With HSE06, we obtain for kesterite-type ZnAg2GeS4 a lattice thermal conductivity in its best direction at 300 K by the Boltzmann equation in HSE06 of 1.16 W/(m K).